Simulation summary

CuLi3O3 (P42/mnm)
functional: r2SCAN
remark: without LO-TO splitting
ω_max(Γ): 671 cm-1

Ti3PdSr4O12 (P-1)
functional: r2SCAN
remark: without LO-TO splitting
ω_max(Γ): 822 cm-1

Cd4Sn2STe5 (P3m1)
functional: PBEsol
remark: without LO-TO splitting
ω_max(Γ): 180 cm-1

Sr4Te3S (Pm-3m), +2% uniaxial strain along [001], other dimensions held
functional: PBEsol
remark: without LO-TO splitting
ω_max(Γ): 148 cm-1

CdK2Te2 (Ibam)
functional: PET-MAD-S 1.6 (machine-learned potential)
remark: without LO-TO splitting
ω_max(Γ): 161 cm-1

ZrLa2O5 (Pnma)
functional: HSE06
remark: without LO-TO splitting
ω_max(Γ): 668 cm-1

Ga2Ag2GeO6 (C2/m)
functional: PBEsol
remark: without LO-TO splitting
ω_max(Γ): 651 cm-1

Gd4Si3S12 (R3c)
functional: r2SCAN
remark: without LO-TO splitting
ω_max(Γ): 565 cm-1